DFT results

- cubic Ga3InN4 (P-43m, #215), N_Ga: HSE (+2/0) transition level above the valence band 0.90 eV, (+2/0) transition level below the conduction band 1.24 eV, (0/−1) acceptor level above the valence band 1.99 eV, (0/−1) acceptor level below the conduction band 0.15 eV
- AgCuIn2S4 (I-42m), holes: HSE06 + spin-orbit coupling Seebeck coefficient at 600 K and a carrier concentration of 1e+18 cm⁻³ 669 μV K⁻¹, Seebeck coefficient at 600 K and a carrier concentration of 1e+19 cm⁻³ 471 μV K⁻¹, Seebeck coefficient at 600 K and a carrier concentration of 1e+20 cm⁻³ 280 μV K⁻¹, Seebeck coefficient at 600 K and a carrier concentration of 1e+21 cm⁻³ 123 μV K⁻¹
- monoclinic PdRhBa3 (P21/m, #11): r²SCAN electric field gradient V_zz at Rh 0.80 ×10²¹ V/m², quadrupole asymmetry parameter for rhodium 0.27, electric field gradient V_zz at Pd -5.26 ×10²¹ V/m², quadrupole asymmetry parameter for palladium 0.75, size of the Pd NMR quadrupolar coupling C_Q 83.9 MHz, highest nuclear quadrupole resonance frequency of palladium 23.1 MHz
- trigonal CrTbTeO6 (P-31c, #163): r²SCAN+U Te–O nearest-neighbor distance 1.93 Å, Cr–O nearest-neighbor distance 1.99 Å, Tb–O nearest-neighbor distance 2.31 Å
- triclinic Mn2Ca2O7 (P-1, #2): r²SCAN + spin-orbit coupling MCA constant 0.071 MJ/m³, magnetic anisotropy energy (MAE) 0.031 meV per magnetic atom
- tetragonal BiPd4Ba2As3 (P-4m2, #115): r²SCAN interband part of Im ε(ω) at a photon energy of 3 eV 7.4, interband part of Im ε(ω) at a photon energy of 5 eV 7.6
- tetragonal GaZn3 (I4/mmm, #139): r²SCAN Zn–Ga nearest-neighbor distance 2.77 Å, NN Zn–Zn separation 2.77 Å
- LaCu3Si (Cmcm): r²SCAN Bader volume averaged over La sites 21.0 Å3, Bader volume averaged over Cu sites 15.5 Å3, Bader volume averaged over Si sites 18.4 Å3
- hexagonal SrP (P-62m, #189): GW (G₀W₀@r²SCAN) calculated bandgap 1.54 eV
- tetragonal HgMg4CaSi (P4/mmm, #123): r²SCAN magnetic moment 0.00 μB per atom
- orthorhombic BiCs (P212121, #19): r²SCAN+rVV10 crystal density 5.76 g cm⁻³, energy relative to competing phases -41 meV per atom, E_coh 2.20 eV atom⁻¹
- monoclinic Pd2Mg2Si (C2/c, #15): r²SCAN real permittivity ε′ at 633 nm -5.6, imaginary dielectric function ε_2(633 nm) 18
- monoclinic Y2O3 (yttrium oxide) (C2/m, #12): HISS calculated bandgap 6.56 eV [experiment: Y2O3 (Ia-3): band gap = 5.8 eV]
- rhombohedral Sm3NdNa4Se8 (R-3m, #166): r²SCAN+rVV10 Sm–Se nearest-neighbor distance 2.92 Å, Nd–Se nearest-neighbor distance 2.95 Å, Na–Se nearest-neighbor distance 3.00 Å
- Sc2O2Te (I4/mmm), holes: r²SCAN + spin-orbit coupling (remark: The undoped crystal's own electrons and holes change the coefficient by 10 μV/K or more up to 10¹⁹ per cm³ at 600 K and up to 10²⁰ at 900 K, and the second set's often at heavier doping and lower temperature too. Those values hang on the gap, and on giving electrons and holes the same relaxation time. r2SCAN usually makes a gap too narrow. HSE06 gives these bands a gap of 0.55 eV) Seebeck coefficient at room temperature and a carrier concentration of 1e+18 cm⁻³ 598 μV K⁻¹, Seebeck coefficient at room temperature and a carrier concentration of 1e+19 cm⁻³ 408 μV K⁻¹, Seebeck coefficient at room temperature and a carrier concentration of 1e+20 cm⁻³ 212 μV K⁻¹, Seebeck coefficient at room temperature and a carrier concentration of 1e+21 cm⁻³ 48 μV K⁻¹
- YMg2Au2Zn2 (R-3m): r²SCAN electric field gradient V_zz at Y -0.41 ×10²¹ V/m², quadrupole asymmetry parameter for yttrium 0.00, electric field gradient V_zz at Mg -0.32 ×10²¹ V/m², quadrupole asymmetry parameter for magnesium 0.00, size of the Mg NMR quadrupolar coupling C_Q 1.54 MHz, highest nuclear quadrupole resonance frequency of magnesium 0.461 MHz
- monoclinic SnHgAg2F8 (P2/m, #10): r²SCAN shifted to the HSE06 gap calculated blueshift of the absorption onset from the bandgap 0.40 eV, lowest photon energy with direct absorption coefficient α_dir ≥ 10 μm⁻¹ 4.87 eV, absorption coefficient at 589 nm from direct transitions 0.00 per μm, ideal solar cell efficiency for a 0.5 μm thick absorber with direct absorption only 4.4 %
- monoclinic KPO3NH3 (monopotassium phosphoramidate) (P21/c, #14): r²SCAN shear modulus 16.9 GPa, elastic modulus (E) 43.4 GPa, transverse contraction ratio 0.28, crystal density 2.08 g cm⁻³, bulk modulus 32.0 GPa, universal elastic anisotropy index 0.58
- PbFeO(BO3) (Pnma): r²SCAN+rVV10 binding energy per atom relative to free atoms 5.62 eV atom⁻¹
- rock-salt LiI(100) with an antiperovskite Ti3InN(100) overlayer: r²SCAN+rVV10 shortest interfacial contact distance 2.90 Å, interface dipole potential 1.24 eV
- rhombohedral In4CdSb4Se (R3m, #160), mobile holes (h⁺): r²SCAN + spin-orbit coupling (remark: The undoped crystal's own electrons and holes change the coefficient by 10 μV/K or more up to 10¹⁸ per cm³ at 300 K, up to 10¹⁹ at 600 K and up to 10²⁰ at 900 K, and the second set's often at heavier doping and lower temperature too. Those values, of which some even have their sign reversed, hang on the gap, and on giving electrons and holes the same relaxation time. r2SCAN can close a real gap. HSE06 gives these bands a gap of 0.09 eV) Seebeck coefficient at 600 K and a carrier concentration of 1e+18 cm⁻³ -26 μV K⁻¹, Seebeck coefficient at 600 K and a carrier concentration of 1e+19 cm⁻³ 97 μV K⁻¹, Seebeck coefficient at 600 K and a carrier concentration of 1e+20 cm⁻³ 89 μV K⁻¹
- orthorhombic ZnNi2Ca2 (Immm, #71): r²SCAN magnetic moment 0.00 μB per atom
- orthorhombic BiZnMg6 (Amm2, #38): r²SCAN electron count per formula unit in the interstitial region 2.21
- (112)-oriented monoclinic Pd2Th3Ge4 surface (C2/m, #12): r²SCAN work function Φ 3.63 eV
- tetragonal Al5CoLa (P4/mmm, #123), at 4.5 GPa: HSE calculated bandgap 0.00 eV
- orthorhombic Ga5InPAs5 (Pmm2, #25): r²SCAN50 calculated bandgap 3.55 eV
- rhombohedral VNiLa2O6 (R-3, #148), at 3 GPa: r²SCAN maximum site-projected spin moment 1.636 μB
- trigonal AlIn3AsSb3 (P3m1, #156): HSE lowest q = 0 optical phonon frequency ν_opt (minus sign if imaginary) 31.42 cm^-1
- tetragonal Mo2Nb3 (I4/mmm, #139): r²SCAN interband part of Im ε(ω) at a photon energy of 0.5 eV 75, interband part of Im ε(ω) at a photon energy of 0.75 eV 40, interband part of Im ε(ω) at a photon energy of 1 eV 26, interband part of Im ε(ω) at a photon energy of 1.25 eV 24, interband part of Im ε(ω) at a photon energy of 1.5 eV 29, interband part of Im ε(ω) at a photon energy of 2 eV 27
- 1L PtS2 contacted by Ir(110): r²SCAN+rVV10 unrelaxed W_sep 2.327 J/m^2, interface distance d 2.035 Å, work function Φ of the contact 4.839 eV
- rhombohedral ZnCdSe2 (R3m, #160): r²SCAN+rVV10 elastic constant C11 88.5 GPa, elastic constant C12 43.2 GPa, elastic constant C13 40.9 GPa, elastic constant C33 106 GPa, elastic constant C44 17.0 GPa, elastic constant C14 -7.6 GPa
- tetragonal InAu2Pd5Ca2 (P4/mbm, #127): r²SCAN interband part of Im ε(ω) at a photon energy of 0.5 eV 80, interband part of Im ε(ω) at a photon energy of 0.75 eV 42, interband part of Im ε(ω) at a photon energy of 1 eV 28, interband part of Im ε(ω) at a photon energy of 1.25 eV 21, interband part of Im ε(ω) at a photon energy of 1.5 eV 18, interband part of Im ε(ω) at a photon energy of 2 eV 15